KTiO(OH)3 (No. 167)
functional: HSE06
calculated Eg: 6.7 eV

LiHoSn (No. 186)
functional: HSE06
remark: 4f levels left out
calculated Eg: 0.0 eV

Sr6Sn2NF (No. 225)
functional: HSE06
calculated Eg: 0.3 eV

NpHfS4 (C2/m)
functional: r2SCAN+rVV10
calculated Eg: 1.2 eV

CsCrPuCl6 (No. 5)
functional: r2SCAN+U+rVV10
calculated Eg: 1.0 eV

EuMoO4F (No. 14)
functional: r2SCAN
calculated Eg: 0.8 eV

As (No. 164)
functional: rVV10
calculated Eg: 0.0 eV
experiment: As (amorphous): band gap 1.18 eV (300 K)

CaMg2I6 (No. 12)
functional: HSE06
calculated Eg: 4.5 eV

HgSnS (No. 31)
functional: sX-LDA
calculated Eg: 0.7 eV

MgPd4O8 (No. 166), sheared by +3.6% between the [11-20] and [1-100] axes
functional: PBEsol
calculated Eg: 0.0 eV

1T-Sc2CCl2
functional: HSE06
calculated Eg: 1.6 eV

HfNi4Cd (No. 216)
functional: HSE06
calculated Eg: 0.0 eV

ZrMoSe4 (No. 59), at the lattice parameters of ZrMoS4
functional: rVV10
calculated Eg: 0.0 eV

YMg11Rh (No. 12)
functional: r2SCAN
calculated Eg: 0.0 eV

BeSnPSb (No. 9), at the lattice parameters of BeSnPAs
functional: HSE06
calculated Eg: 0.3 eV

Li2TiN2 (No. 164)
functional: PBEsol
calculated Eg: 0.9 eV